Simulation summary

ScPb in P21/m
functional: hybrid DFT (HSE06)
unit cell volume: 100.3 Å³
number of atoms in the cell: 4

Cs2HgSn in Cmcm, orthorhombic
functional: DFT-PBE
unit cell volume: 775.5 Å³
number of atoms in the cell: 16